Simulation summary

compound; space group; system; functional; result
rock-salt PbSe; Fm-3m; interstitial H, in the growth that favours it most; r2SCAN+rVV10 with HSE06 band edges; formation energy with Fermi level in mid gap 1.68 eV
Zr₆Sn₂O; P4/mnc; -; r2SCAN; "interband ε2 (3 eV) 15; interband ε2 (5 eV) 11"
PaHSeBr; R3m; -; r2SCAN+rVV10; "plasma frequency 0.69 eV; rms Fermi velocity 0.97 ×10⁵ m/s; resistivity times mean free path 124 ×10⁻¹⁶ Ω m²; lowest plasma frequency 0.33 eV; highest plasma frequency 0.81 eV; resistivity times mean free path along best axis 99.2 ×10⁻¹⁶ Ω m²"
WMoSe₄; P-6m2; Ni-for-W substitution (Ni(W)), in the growth environment that most promotes this defect; r2SCAN+rVV10 with HSE06 band edges; formation energy with Fermi level at valence band top (charge -1) 3.10 eV